DFT (r2SCAN) run on MgTi4N5 (space group Immm) finished: unit cell volume (20 atoms) = 190.4 Å³
r2SCAN+SOC run on Pt finished: unit cell volume (4 atoms) = 61.19 Å³
DFT (LDA) run on Pb2SnSe2Te (space group I4/mmm) finished: unit cell volume (Z = 2) = 337.9 Å³
DFT (r2SCAN) run on V4AlSn (space group P4/mmm) finished: unit cell volume (6 atoms) = 92.10 Å³